Computed values

Fr2SrCaBi2 (space group Pmc2_1) / r2SCAN+rVV10 / density: 6.23 g/cm³
TiTa2Sn (space group P4/nmm) / DFT-r2SCAN / density: 11.64 g/cm³ / cohesive energy: 6.00 eV/atom / states at Fermi level: 0.996 per eV per atom